Calculated properties

r2SCAN meta-GGA predicts that Rb<sub>2</sub>PbW<sub>3</sub>O<sub>12</sub> (R32) has a volume of the conventional unit cell (hexagonal axes, Z = 3) of 857.5 Å³.

r2SCAN meta-GGA gives ReIrSi<sub>3</sub> (Pbcn) a volume of the conventional unit cell (Z = 8) of 568.8 Å³.

r2SCAN meta-GGA gives GaAlBi2 (Pmm2) a volume of the conventional unit cell of 385.9 Å³, a number of formula units Z of 3 and a volume per atom of 32.16 Å³.

optB88-vdW predicts that Ni<sub>2</sub>AgSn (Fm-3m) has a volume of the conventional unit cell of 239.7 Å³, a number of atoms in the cell of 16 and a volume per atom of 14.98 Å³.

r²SCAN+rVV10 predicts that Ti<sub>3</sub>NbP<sub>5</sub> (P-3m1) has a volume of the conventional unit cell (72 atoms) of 1123 Å³.

r2SCAN meta-GGA gives KCuZrSe3 (Cmcm) a volume of the conventional unit cell (24 atoms) of 584.2 Å³.

r²SCAN+rVV10 predicts that Ga<sub>4</sub>Cr<sub>5</sub>Se<sub>12</sub> (P2/m) has a volume of the conventional unit cell of 466.8 Å³ and a number of formula units Z of 1.

GGA-PBE predicts that D023 ZrAl<sub>3</sub> (remark: doubtful: it relaxed to a cell whose proportions differ from the given one's by over 8%) has a volume of the conventional unit cell of 279.2 Å³ and a number of atoms in the cell of 16.

r2SCAN meta-GGA predicts that Ta3C2Si (P63/mmc) has a volume of the conventional unit cell (12 atoms) of 153.4 Å³.

GGA-PBEsol predicts that tetragonal BaTiO3 (P4mm) has a volume of the conventional unit cell (5 atoms) of 64.06 Å³.

r²SCAN-L gives Hf3Ti2W (Cmmm) a volume of the conventional unit cell (12 atoms) of 234.8 Å³ and a volume per atom of 19.56 Å³.

r²SCAN+rVV10 predicts that CaNi<sub>2</sub>Si<sub>2</sub> (I4/mmm) has a volume of the conventional unit cell of 150.1 Å³ and a number of atoms in the cell of 10.

r2SCAN meta-GGA gives SrI<sub>4</sub> (C2/m) a volume of the conventional unit cell of 496.9 Å³, a number of atoms in the cell of 10 and a volume per atom of 49.69 Å³.

MACE-MPA-0 (machine-learned potential) gives Gd<sub>2</sub>Si<sub>2</sub>O<sub>7</sub> (C2/m) a volume of the conventional unit cell of 303.7 Å³ and a number of formula units Z of 2.

GGA-PBEsol predicts that Ta<sub>3</sub>MoAs<sub>3</sub>P (Cm) has a volume of the conventional unit cell of 260.8 Å³ and a number of formula units Z of 2.

r2SCAN meta-GGA predicts that Fe<sub>4</sub>Ni<sub>5</sub> (I4/mmm) has a volume of the conventional unit cell of 201.4 Å³ and a number of formula units Z of 2.

GGA-PBEsol predicts that Pb<sub>2</sub>BiPO<sub>6</sub> (P4/mmm) has a volume of the conventional unit cell of 140.2 Å³ and a number of formula units Z of 1.

HSE06 hybrid DFT gives ordered Sr<sub>0.5</sub>Ca<sub>0.5</sub>AgAs<sub>0.5</sub>P<sub>0.5</sub> (P-3m1) a volume of the conventional unit cell of 275.8 Å³ and a number of atoms in the cell of 12.

GGA-PBEsol gives Pb<sub>2</sub>MnMoO<sub>6</sub> (I4/m) a volume of the conventional unit cell (Z = 2) of 246.4 Å³.

HSE06 hybrid DFT gives MgCu4S3Te2 (R3m) a volume of the conventional unit cell (hexagonal axes, 30 atoms) of 640.2 Å³.

r2SCAN meta-GGA gives ZnGa<sub>2</sub>TiO<sub>6</sub> (R-3m) a volume of the conventional unit cell (hexagonal axes) of 355.8 Å³, a number of atoms in the cell of 30 and a volume per atom of 11.86 Å³.

rev-vdW-DF2 gives Bi<sub>4</sub>S<sub>3</sub> (R-3m) a volume of the conventional unit cell (hexagonal axes, Z = 6) of 1194 Å³.

r2SCAN meta-GGA predicts that Pd4Al3Ge (R3) has a volume of the conventional unit cell (hexagonal axes) of 349.7 Å³ and a number of formula units Z of 3.

WC predicts that Sc<sub>2</sub>InN<sub>3</sub> (I4/mmm) has a volume of the conventional unit cell (Z = 2) of 140.3 Å³ and a volume per atom of 11.69 Å³.

r²SCAN+rVV10 gives MgBe<sub>2</sub>Te<sub>3</sub> (Cc) a volume of the conventional unit cell (Z = 4) of 619.2 Å³.

r2SCAN meta-GGA predicts that MnPt<sub>8</sub> (I4/mmm) has a volume of the conventional unit cell (Z = 2) of 272.5 Å³.

r2SCAN meta-GGA gives AgNb<sub>3</sub>Se<sub>6</sub> (P6<sub>3</sub>/mcm) a volume of the conventional unit cell of 451.8 Å³ and a number of atoms in the cell of 20.

r²SCAN+rVV10 predicts that PdAg<sub>2</sub>Sn<sub>4</sub> (C2/m) has a volume of the conventional unit cell of 317.9 Å³ and a number of formula units Z of 2.

GGA-PBEsol gives Ba2LaTaO6 (P4/mmm) a volume of the conventional unit cell (Z = 1) of 163.4 Å³ and a volume per atom of 16.34 Å³.

OFR2 gives CaAlLaGa (F-43m) a volume of the conventional unit cell of 407.1 Å³ and a number of atoms in the cell of 16.

PET-OMat-S+D3(BJ) (machine-learned potential) predicts that Cd<sub>3</sub>ZnSTe<sub>2</sub>Se (Pm) has a volume of the conventional unit cell of 232.4 Å³, a number of formula units Z of 1 and a volume per atom of 29.06 Å³.

r²SCAN+rVV10 predicts that Rb<sub>2</sub>Ni<sub>2</sub>MnSe<sub>4</sub> (Fmmm) has a volume of the conventional unit cell of 903.6 Å³ and a number of formula units Z of 4.